Ni2P (space group Pnma) was studied in PBEsol, where its volume of the unit cell equals 130.0 Å³ and its number of formula units Z equals 4.
Within EAM (force field), orthorhombic Fe₂Co₃Au₃ (space group Pmmm, orthorhombic) is found to have a volume of the unit cell (Z = 1) of 107.2 Å³ and a volume per atom of 13.39 Å³.
Within MACE-MPA-0 (machine-learned potential), rhombohedral NaBaSrO₆I (space group R3, rhombohedral) is found to have a volume of the unit cell (hexagonal axes) of 554.2 Å³ and a number of formula units Z of 3.
Within r2SCAN, rhombohedral Hf₄Ta₂C₃N₂ (space group R3̄m, rhombohedral) is found to have a volume of the unit cell (hexagonal axes) of 413.8 Å³ and a number of formula units Z of 3.